Calculated properties

Compound; Space group; Case; Method; Frequency at 50% cumulative lattice thermal conductivity for 100 nm grains [cm^-1]; Frequency at 90% cumulative lattice thermal conductivity for 100 nm grains [cm^-1]
Ba5CaTe6; C2/m; temperature: 600 K; r2SCAN+rVV10; 43; 77
Ni2FeNbO6; R3; temperature: 300 K; r2SCAN+U; 100; 213
MgMnSiO5; P-1; at 300 K; r2SCAN+U; 235; 564
BiPtAlO6; P-31c; at 300 K; r2SCAN; 92; 204
Ba2HfSe2S2; I4/mmm; temperature: 300 K; r2SCAN+rVV10; 63; 157
breathing pyrochlore CuInCr4Se8; -; temperature: 600 K; r2SCAN; 52; 118
MnTaO4; P-1; temperature: 300 K; r2SCAN+U; 88; 317
BaY2MgO5; Immm; temperature: 300 K; r2SCAN; 118; 460